Simulation summary

compound, symmetry, functional, cell volume [Å³], number of formula units Z
Sb₃AsO₆, P1̄, r2SCAN+rVV10, 324.6, 2